Computed values

[r²SCAN] Co2CeGe2(101) in I4/mmm, tetragonal, terminated by Ce over Co and, on the other side, terminated by Co over Ge: mean surface energy = 1.72 J/m², mean tensile surface stress averaged over directions = 0.1 N/m
[r²SCAN] CdNi4Pr(111) in F-43m, cubic, terminated by Ni over Pr and, on the other side, terminated by Cd over 3 Ni: mean surface energy = 1.69 J/m², mean tensile surface stress averaged over directions = 2.2 N/m
[r²SCAN] Zn3Pt2La(10-11) in P6/mmm, hexagonal, terminated by Zn over Pt and, on the other side, terminated by Pt over LaZn2: mean surface energy = 1.31 J/m², mean tensile surface stress averaged over directions = 1.4 N/m
[r²SCAN+U] NbCoSr2O6(100) in Fm-3m, cubic, terminated by Sr2O2 over CoNbO4 and, on the other side, terminated by CoNbO4 over Sr2O2: mean surface energy = 1.39 J/m², filled surface states above valence top = 0.79 eV, mean tensile surface stress averaged over directions = 2.4 N/m